CaLaAlTiO6 (Pc) by r²SCAN -> net magnetic moment μ 0.00 μ_B/atom
La12Co6Si (Im-3) by r²SCAN with spin–orbit coupling -> magnetocrystalline anisotropy energy per unit volume 0.064 MJ/m³, E_MAE 0.034 meV per magnetic atom
RuAl6 (Cmcm) by r²SCAN (remark: without LO-TO splitting) -> top zone-centre optical mode 459 cm^-1
CsLaS2 (R-3m) by r²SCAN+rVV10 -> root-mean-square displacement of Cs along one axis at 298 K 0.136 angstrom, root-mean-square displacement of La along one axis at 298 K 0.092 angstrom, root-mean-square displacement of S along one axis at 298 K 0.104 angstrom
In0.25Gd1.75O3 (Ia-3), randomly substituted solid solution by r²SCAN -> average In–O bond length 2.23 angstrom, average Gd–O bond length 2.32 angstrom
PbLaAgSe3 (P2_1/m), constrained to the BaLaAgSe3 lattice by r²SCAN -> average nearest-neighbor distance ⟨dNN⟩ 2.886 angstrom, average distance from the Pb site to its 10 nearest neighbors 3.575 angstrom
OsOCl2 (Immm) by HSE06 -> calculated band-gap energy 1.84 eV
L12 MgAg3 (Pm-3m) by r²SCAN -> root-mean-square displacement of Mg along one axis at 0 K 0.061 angstrom, root-mean-square displacement of Ag along one axis at 0 K 0.042 angstrom
Al12Si (Im-3) by r²SCAN -> ρ_calc 2.71 g/cm^3, energy relative to the most stable decomposition products 128 meV atom⁻¹, atomization energy per atom 3.55 eV per atom, Fermi-level density of states 0.41 per eV per atom
YNiIn2 (Cmcm) by GGA-PBEsol -> DOS within ~0.4 eV of EF 0.479 states/eV per atom
ZnAl2Te2Se2 (C2), at a temperature of 300 K by r²SCAN+rVV10 -> grain-interior phonon thermal conductivity parallel to a at 100 nm grain size 4.0 W m-1 K-1, lattice thermal conductivity along the b axis within a single 100 nm grain 3.5 W m-1 K-1, lattice thermal conductivity along the c axis within a single 100 nm grain 3.7 W m-1 K-1
Pd5GaSb (P4/mmm) by r²SCAN -> stiffness coefficient c11 205 GPa, stiffness coefficient c12 119 GPa, stiffness coefficient c13 137 GPa, stiffness coefficient c33 207 GPa, stiffness coefficient c44 82.5 GPa, stiffness coefficient c66 67.4 GPa
ScAl2Ge2 (P-3m1) by r²SCAN -> magnitude of e²qQ/h at the Al site 0.388 MHz, highest Al NQR frequency 0.116 MHz, principal EFG component Vzz at the Ge site -0.03 ×10²¹ V/m²
Sr5Fe4MoO15 (C2/m) by r²SCAN+U -> average net Bader charge per Sr atom 1.64 e, average net Bader charge per Fe atom 1.94 e, average net Bader charge per Mo atom 2.89 e, average net Bader charge per O atom -1.26 e
BaBiBO4 (P2_1/m) by HSE06 -> calculated minimum direct energy gap 3.86 eV, calculated electronic band gap Eg with SOC included 3.56 eV, calculated minimum direct band gap with spin-orbit coupling 3.66 eV
Li4SrP2 (R-3m), mobile electrons by HSE06 with spin–orbit coupling -> thermopower at 300 K for a doping level of 1e+18 cm⁻³ -519 μV K⁻¹, thermopower at 300 K for a doping level of 1e+19 cm⁻³ -323 μV K⁻¹, thermopower at 300 K for a doping level of 1e+20 cm⁻³ -144 μV K⁻¹, thermopower at 300 K for a doping level of 1e+21 cm⁻³ -42 μV K⁻¹